Computed values

1. Ag2NiY8 (space group C2/m): r²SCAN energy above hull 54 meV/atom, cohesive energy 4.08 eV/atom, states at Fermi level 0.80 per eV per atom, unenhanced Sommerfeld coefficient 20.7 mJ/(mol K²), density 5.49 g/cm³
2. AgGa3Sr4 (space group Pmm2): r²SCAN energy above hull 49 meV/atom, cohesive energy 2.72 eV/atom, states at Fermi level 0.85 per eV per atom, unenhanced Sommerfeld coefficient 15.92 mJ/(mol K²), density 4.42 g/cm³
3. Bi2Pd2Sr (space group P2_1/m): r2SCAN+rVV10 energy above hull 0.0 meV/atom, cohesive energy 3.82 eV/atom, states at Fermi level 0.41 per eV per atom, unenhanced Sommerfeld coefficient 4.85 mJ/(mol K²), density 9.50 g/cm³, formation energy with spin-orbit coupling -0.596 eV/atom
4. CGe2Mn2Th2 (space group C2/m): r²SCAN energy above hull 17 meV/atom, cohesive energy 5.42 eV/atom, states at Fermi level 0.37 per eV per atom, unenhanced Sommerfeld coefficient 6.16 mJ/(mol K²), density 9.15 g/cm³, formation energy with spin-orbit coupling -0.604 eV/atom
5. BiCaY (space group I4/mmm): r2SCAN+rVV10 energy above hull 25 meV/atom, cohesive energy 3.88 eV/atom, states at Fermi level 0.42 per eV per atom, unenhanced Sommerfeld coefficient 2.94 mJ/(mol K²), density 5.90 g/cm³, formation energy with spin-orbit coupling -0.823 eV/atom
6. AuIn2Y3 (space group P4/mmm): r²SCAN energy above hull 29 meV/atom, cohesive energy 4.14 eV/atom, states at Fermi level 0.54 per eV per atom, unenhanced Sommerfeld coefficient 7.68 mJ/(mol K²), density 7.55 g/cm³, formation energy with spin-orbit coupling -0.724 eV/atom
7. Pr2Ni2Sn (space group Immm): r²SCAN (remark: 4f levels left out) energy above hull 48 meV/atom, states at Fermi level 0.67 per eV per atom, unenhanced Sommerfeld coefficient 7.85 mJ/(mol K²), density 7.90 g/cm³, formation energy with spin-orbit coupling -0.494 eV/atom
8. YNiCu2Ga (space group Imm2): r²SCAN energy above hull 97 meV/atom, cohesive energy 4.20 eV/atom, states at Fermi level 0.55 per eV per atom, unenhanced Sommerfeld coefficient 6.50 mJ/(mol K²), density 7.22 g/cm³